DFT results

compound, symmetry, method, result
SrZn2Al2, P4/mmm, MACE-MPA-0 (machine-learned potential), volume of the unit cell (Z = 1) 104.6 Å³; volume per atom 20.91 Å³
LuHfZr2, Cmmm, DFT-PBEsol, volume of the unit cell (Z = 2) 183.5 Å³
Na4GeO3, Cc, DFT-PBEsol, volume of the unit cell 491.5 Å³; number of formula units Z 4; volume per atom 15.36 Å³
HfSSe, P3m1, DFT (LDA), volume of the unit cell 66.42 Å³; number of atoms in the cell 3
wurtzite mercury selenide, -, Stillinger-Weber (force field), volume of the unit cell (4 atoms) 112.6 Å³; volume per atom 28.15 Å³
Ir3Se8, R-3, DFT-r2SCAN, "volume of the unit cell (hexagonal axes, Z = 3) 653.4 Å³; volume per atom 19.80 Å³"
1T-VSe2, P-3m1, RPBE, volume of the unit cell 85.11 Å³; number of atoms in the cell 3
PdCuBiO, P4/nmm, MS-PBEl, volume of the unit cell 151.9 Å³; number of formula units Z 2
Nb2Ni, P4/nmm, DFT-PBEsol, volume of the unit cell (Z = 2) 91.24 Å³
LaPS4, Pnnm, r²SCAN+rVV10, volume of the unit cell 583.9 Å³; number of formula units Z 4
Ca3CdO2S2, Pmm2, DFT-r2SCAN, volume of the unit cell (8 atoms) 149.9 Å³
CoNiAs, F-43m, WC, volume of the unit cell (Z = 4) 155.1 Å³
Ga3B2NAs4, R3m, DFT-r2SCAN, volume of the unit cell (hexagonal axes) 499.9 Å³; number of atoms in the cell 30; volume per atom 16.66 Å³
vanadium dioxyfluoride (VO2F), Cc, DFT-r2SCAN, volume of the unit cell 596.2 Å³; number of formula units Z 12; volume per atom 12.42 Å³
Ti3P-type Ta3Si, -, DFT-r2SCAN, volume of the unit cell 537.0 Å³; number of formula units Z 8; volume per atom 16.78 Å³
fcc palladium, -, DFT-r2SCAN, volume of the unit cell 60.28 Å³; number of atoms in the cell 4